Ge2Sn in P3m1, trigonal
functional: GFN1-xTB (tight binding)
unit cell volume: 323.0 Å³
number of formula units Z: 4

AlTiCN in R3m
functional: DFT (PBE)
unit cell volume (hexagonal axes): 114.7 Å³
number of atoms in the cell: 12

D022 TaAl3
functional: PET-MAD (a learned potential that was trained on r²SCAN), at its own relaxed structure and not DFT's
unit cell volume: 124.9 Å³
number of formula units Z: 2

MgCdSe2 in Amm2, orthorhombic
functional: PET-OMat-S (machine-learned potential)
unit cell volume: 478.7 Å³
number of formula units Z: 4